{"formula": "Li2O2", "sg": "P-62m", "case": "N on O's site, site 2e at 0 0 0.31", "xc": "r²SCAN with HSE06 band edges", "ε(+/0) − E_v [eV]": 0.97, "E_c − ε(+/0) [eV]": 3.26, "ε(0/-) − E_v [eV]": 2.00, "E_c − ε(0/-) [eV]": 2.23}
{"formula": "Rb3Cd2Cl7", "sg": "I4/mmm", "xc": "DFT (PBEsol)", "bulk modulus [GPa]": 25}
{"formula": "ScAl3O6", "sg": "Cm", "xc": "DFT (r2SCAN)", "cell volume per atom [Å³ per atom]": 10.3}
{"formula": "SrNiCo₂F₈", "sg": "P2/m", "xc": "r²SCAN+U", "linear pressure coefficient of E_g [meV/GPa]": -13.2, "calculated band-gap deformation potential dE_g/d ln V [eV]": 0.82, "calculated dE_g^dir/d ln V [eV]": 0.81, "d ln M/d ln V": 0.02, "bulk modulus of elasticity [GPa]": 62.0}
{"formula": "Ta₂BAs", "sg": "P6₃/mmc", "xc": "DFT (r2SCAN)", "absolute value of eQV_zz/h at the boron nucleus [MHz]": 0.126, "highest zero-field quadrupole resonance frequency of the B nuclei [MHz]": 0.063, "electric field gradient V_zz at As [×10²¹ V/m²]": -1.83, "EFG asymmetry parameter η at the As site": 0.00, "absolute value of eQV_zz/h at the arsenic nucleus [MHz]": 13.8, "highest zero-field quadrupole resonance frequency of the As nuclei [MHz]": 6.89}
{"formula": "Mn₂Fe₃Ge", "sg": "I4₁/amd", "case": "(1 0 0) face", "xc": "DFT (r2SCAN)", "surface energy σ [J m-2]": 1.77}
{"formula": "RbAlAs₂O₇", "sg": "P1̄", "case": "hole carriers", "xc": "HSE06 + SOC", "remark": "The holes are so heavy that they may hop rather than move in bands, which the calculation assumes", "peak τ-scaled power factor σS²/τ at 300 K [×10¹⁰ W/(m K² s)]": 7.6, "peak τ-scaled power factor σS²/τ at 600 K [×10¹⁰ W/(m K² s)]": 8.7, "peak τ-scaled power factor σS²/τ at 900 K [×10¹⁰ W/(m K² s)]": 8.8}
{"formula": "Ti₂RuIr", "sg": "Fm3̄m", "xc": "DFT (r2SCAN)", "density of states at the Fermi energy including spin-orbit interaction [per eV per atom]": 0.94, "cohesive energy per atom with spin-orbit coupling (SOC) [eV per atom]": 6.31}